Calculated properties

intermetallic CaCuBi (No. 186) by GGA-PBEsol -> formation energy -0.50 eV/atom
B<sub>2</sub>CdO<sub>6</sub>Si (No. 148) by MACE-MPA-0 (machine-learned potential) -> softest optical mode frequency at q = 0 (negative if unstable) 146.5 cm-1